Calculated properties

Crystal & Space group & Method & Result \\
\hline
Cd$_2$SrWO$_6$ & C2/m, #12 & SCAN+rVV10 & unit-cell volume 274.9 Å³; number of atoms in the cell 20; volume per atom 13.75 Å³ \\
RbSn$_2$(PO$_4$)$_3$ & R-3c, #167 & DFT (r2SCAN) & unit cell volume (hexagonal axes) 1506 Å³; number of formula units Z 6 \\
TaCu & Pm-3m, #221 & OFR2 & conventional cell volume 29.35 Å³; number of atoms in the cell 2; volume per atom 14.68 Å³ \\
Zn$_3$Se$_2$Te & P3m1, #156 & r2SCAN+SOC & volume of the conventional unit cell 147.9 Å³; number of atoms in the cell 6; volume per atom 24.64 Å³ \\
MgAl$_2$B$_6$ & P6/mmm, #191 & SevenNet-l3i5 (machine-learned potential) & cell volume V 80.15 Å³; number of atoms in the cell 9; volume per atom 8.905 Å³ \\
Sc$_3$Ir$_2$In & P4/mmm, #123 & hybrid DFT (HSE06) & cell volume 112.1 Å³; number of atoms in the cell 6; volume per atom 18.68 Å³ \\
Co2SiGe & P21 & DFT (r2SCAN) & volume of the conventional unit cell 90.02 Å³; number of atoms in the cell 8 \\
C$_4$HN$_5$ & P2$_1$/c, #14 & r2SCAN+D4 & cell volume V 493.2 Å³; number of formula units Z 4 \\
platinum disulphide & Pa-3, #205 & DFT-LDA & unit cell volume 192.9 Å³; number of atoms in the cell 12; volume per atom 16.08 Å³ \\
hcp elemental cadmium & - & PBE+D3(BJ) & cell volume V 43.06 Å³; number of atoms in the cell 2 \\
L21 ScPt$_2$In & - & DFT (PBEsol) & unit cell volume (16 atoms) 275.4 Å³ \\
MnCoGe & P-62m & MACE-MPA-0 (machine-learned potential) & conventional cell volume (9 atoms) 117.8 Å³ \\
PdNiAs & P-62m, #189 & MACE-MPA-0 (machine-learned potential) & unit cell volume 127.2 Å³; number of atoms in the cell 9 \\
CaPtP & Pmc2$_1$, #26 & DFT (r2SCAN) & unit cell volume 236.8 Å³; number of atoms in the cell 12 \\
CdGaON & Pca21 & r2SCAN+rVV10 & volume of the unit cell 212.8 Å³; number of formula units Z 4 \\
MgRhIn & F-43m & DFT (PBEsol) & unit cell volume 240.2 Å³; number of formula units Z 4; volume per atom 20.02 Å³ \\
B2 LaMg & Pm-3m & PET-OMat (a learned potential that was trained on PBE), at its own relaxed structure and not DFT's & cell volume 62.52 Å³; number of formula units Z 1; volume per atom 31.26 Å³ \\
Ti$_4$MoAl$_4$ & P4/mmm, #123 & DFT (r2SCAN) & cell volume V (Z = 2) 285.5 Å³; volume per atom 15.86 Å³ \\
LaBiAl$_2$O$_6$ & R3, #146 & DFT (r2SCAN) & unit cell volume (hexagonal axes) 328.2 Å³; number of atoms in the cell 30 \\
Hf$_2$ZrS$_6$ & C2/m, #12 & PET-OMat-S+D3(BJ) (machine-learned potential) & conventional cell volume 388.8 Å³; number of formula units Z 2; volume per atom 21.60 Å³ \\
Zn2Ge2PAs3 & C2 & DFT (PBEsol) & cell volume 695.0 Å³; number of formula units Z 4 \\
MgC & P3, #143 & r2SCAN+rVV10 & volume of the unit cell 949.2 Å³; number of atoms in the cell 56 \\
Tl2GaNp3O12 & C2/m & DFT (r2SCAN) & volume of the unit cell 619.2 Å³; number of atoms in the cell 36 \\
Co3Zn2Ga3 & C2/m & r2SCAN+rVV10 & cell volume 194.6 Å³; number of formula units Z 2 \\
YCoNi & Imma, #74 & DFT (r2SCAN) & unit cell volume (Z = 4) 184.0 Å³ \\
Lu$_2$GeBr$_2$ & R-3m, #166 & r2SCAN+rVV10 & unit-cell volume (hexagonal axes, 15 atoms) 404.2 Å³ \\
WMoO$_6$ & I4/mmm, #139 & DFT (PBEsol) & cell volume V (32 atoms) 438.7 Å³ \\
Al$_4$Sb$_3$As & P-43m, #215 & DFT-LDA & cell volume V 214.3 Å³; number of formula units Z 1 \\
BaSrZrTaO$_6$ & P4/nmm, #129 & DFT (PBEsol) & volume of the conventional unit cell 275.5 Å³; number of formula units Z 2 \\
tetragonal copper manganese arsenide & - & DFT (r2SCAN) & cell volume 90.60 Å³; number of atoms in the cell 6 \\
Mg$_5$In & P-62m, #189 & DFT (PBEsol) & volume of the unit cell (Z = 1) 134.2 Å³; volume per atom 22.36 Å³ \\
TaWRu$_4$Pt$_2$ & C2/m, #12 & MS-PBEl & conventional cell volume 231.0 Å³; number of atoms in the cell 16; volume per atom 14.44 Å³ \\